First-principles data

compound	symmetry	system	method	remark	result
ScSbO4	I41md, no. 109	neutral scandium-on-antimony antisite (ScSb), relative to the pure elements, supercell of 24 atoms	MS-B86bl	doubtful: it includes the strain energy of another functional's geometry	ΔEf -1.90 eV
MgPt3Zn2	Cmmm, no. 65	-	DFT (r2SCAN)	-	unscreened Drude plasma energy 6.92 eV; lowest bare plasma energy over all polarisations 6.30 eV; ħω of the lowest plasmon 16.30 eV; negative of the ratio of the real to the imaginary part of the permittivity at 633 nm 0.41; solar absorptance of an opaque sample 34 %; luminous transmittance T_lum for a 10 nm thin film 30 %
ZnGe2P2	I41/amd	-	hybrid DFT (HSE06)	-	calculated band gap 0.20 eV
HfTiS4	C2/m	at 300 K	r²SCAN+rVV10	-	median speed of heat-carrying phonons along the lowest-κ direction 1.7 km s⁻¹; median lifetime of phonons carrying heat along the worst-conducting direction 42 ps
CoRu2	P-3m1	-	DFT (PBEsol)	-	calculated density 11.54 g/cm3; energy above the convex hull of competing phases 71 meV/atom; electronic DOS g(EF) 0.88 per eV per atom
FeCoPdMn	I-4m2, no. 119	-	PBEsol+DMFT	-	maximum dynamically screened moment of a d shell in the paramagnetic state 3.243 μB; instantaneous d-shell moment (maximum over sites) 3.486 μB
amorphous Si17.7Al9.4Zn6La4.5O62.3	-	-	r²SCAN+rVV10	a learned potential made the glass; this method failed its lab check; its conductivities tend to be low	Allen–Feldman thermal conductivity κAF at T = 100 K 0.395 W m-1 K-1; Allen–Feldman thermal conductivity κAF at T = 150 K 0.540 W m-1 K-1; Allen–Feldman thermal conductivity κAF at T = 200 K 0.642 W m-1 K-1; Allen–Feldman thermal conductivity κAF at T = 250 K 0.715 W m-1 K-1; Allen–Feldman thermal conductivity κAF at T = 400 K 0.842 W m-1 K-1; Allen–Feldman thermal conductivity κAF at T = 500 K 0.885 W m-1 K-1
Ca2Ti3O8	C2/m, no. 12	nitrogen replacing oxygen (NO), 4i site, fractional coordinates 0.1, 0, 0.41, growth regime where this defect forms most readily	r²SCAN with HSE06 band edges	further charges may be stable	formation energy (charge +3, Fermi level at VBM) -2.22 eV; formation energy (charge +1, Fermi level at VBM) 1.48 eV; formation energy (charge 0, Fermi level at VBM) 2.74 eV; formation energy (charge -1, Fermi level at VBM) 4.27 eV
PbP2O7	P21, no. 4	-	DFT (r2SCAN)	-	electron effective mass m* along a direction tilted 21° from the reciprocal axis a* 0.54 m0; electron effective mass along the b axis 0.58 m0; conduction-band effective mass at 6° from [10−1] 1.3 m0
V4Mo2O13	P1, no. 1	-	r²SCAN+U and HSE06	-	maximum thickness-shear-mode (TSM) coupling coefficient k² 4.8 %; largest effective transverse piezoelectric coefficient of a clamped film 0.48 C m⁻²; maximum energy harvesting figure of merit 2.2 GPa
FePdNi	I4mm, no. 107	-	PBEsol+DMFT	-	maximum dynamically screened moment of a d shell in the paramagnetic state 2.655 μB; instantaneous d-shell moment (maximum over sites) 2.845 μB
TlPuH2Cl8	P-1, no. 2	-	r²SCAN+rVV10 shifted to the HSE06 gap	-	calculated blueshift of the absorption onset from the bandgap 0.36 eV; lowest photon energy with direct absorption coefficient α_dir ≥ 10 μm⁻¹ 2.71 eV; direct-transition absorption coefficient α(589 nm) 0.80 per μm; η_max of an ideal 0.5 μm thick solar cell (direct transitions only) 16.5 %
PbTiO3	C2/c, no. 15	titanium-on-lead antisite (TiPb)	r²SCAN with HSE06 band edges	-	(2+/+) CTL above the VBM 2.99 eV; (2+/+) CTL below the CBM 0.86 eV; (+/0) CTL above the VBM 3.25 eV; (+/0) CTL below the CBM 0.60 eV; (0/-) CTL above the VBM 3.45 eV; (0/-) CTL below the CBM 0.40 eV
Li2PbGeS4 (101) surface	I-42m, no. 121	-	r²SCAN+rVV10	perhaps lowered by a distortion	surface energy 0.87 J/m2
Cu2CdSiTe2Se2	Fmm2, no. 42	evaluated at temperature T = 600 K	r²SCAN+rVV10	-	50% thermal conductivity accumulation frequency at 100 nm grain size 33 1/cm; 90% thermal conductivity accumulation frequency at 100 nm grain size 81 1/cm
amorphous germanium-tellurium-sulfur (26 at.% Ge, 16 at.% Te and 58 at.% S)	-	-	r²SCAN+rVV10	a learned potential made the glass; this method failed its lab check; its conductivities tend to be low	Allen–Feldman thermal conductivity κAF at T = 100 K 0.137 W m-1 K-1; Allen–Feldman thermal conductivity κAF at T = 150 K 0.153 W m-1 K-1; Allen–Feldman thermal conductivity κAF at T = 200 K 0.161 W m-1 K-1; Allen–Feldman thermal conductivity κAF at T = 250 K 0.167 W m-1 K-1; Allen–Feldman thermal conductivity κAF at T = 400 K 0.173 W m-1 K-1; Allen–Feldman thermal conductivity κAF at T = 500 K 0.175 W m-1 K-1
Hf3SnS4Se2Te2	Cm	-	rev-vdW-DF2	-	volume 25.8 Å³ per atom
Ca2Au3Ga2	Cmcm, no. 63	wavelength: 555, thickness: 200	DFT (PBEsol)	-	CIELAB yellow-blue coordinate b* 2; C*ab 2; flat-surface solar absorptance 35 %; T_vis (daylight, 200 nm thick film) 0.00 %; width of the photon-energy range with indefinite permittivity 0.00 eV; polarization-dependent reflectance difference (555 nm) 27 points
Zn3MnSe4	I-42m, no. 121	-	DFT (r2SCAN)	-	root-mean-square displacement of Zn along one axis at 298 K 0.115 Å; root-mean-square displacement of Mn along one axis at 298 K 0.115 Å; root-mean-square displacement of Se along one axis at 298 K 0.100 Å
Ti2MnRh	P4/mmm, no. 123	-	DFT (r2SCAN)	-	unscreened Drude plasma energy 2.80 eV; lowest bare plasma energy over all polarisations 2.47 eV; ħω of the lowest plasmon 10.38 eV; solar absorptance of an opaque sample 42 %; luminous transmittance T_lum for a 10 nm thin film 14 %; width of the hyperbolic region 0.00 eV
MnCoNiIn	F-43m	-	DFT (r2SCAN)	-	In 5s electron count per atom (filled states) 1.3; EF-referenced center of mass of the occupied In 5s partial DOS -6.73 eV; In 5p electron count per atom (filled states) 2.8; EF-referenced center of mass of the occupied In 5p partial DOS -3.47 eV
Ge2O3	-	atomically thin sheet	LAK	-	EA 1.74 eV
elpasolite Cs2NaLaF6	Fm-3m	-	DFT (r2SCAN)	-	mean Bader atomic volume of cesium 34.5 Å3; mean Bader atomic volume of sodium 8.1 Å3; mean Bader atomic volume of lanthanum 18.2 Å3; mean Bader atomic volume of fluorine 17.1 Å3
MnAlBSnO6	R3, no. 146	lattice parameters set to HgAlBSnO6 values	DFT (PBEsol)	doubtful: a control may not isolate what it is meant to, or may not be quite as described	hole effective mass (harmonic mean over directions) 4.039 m0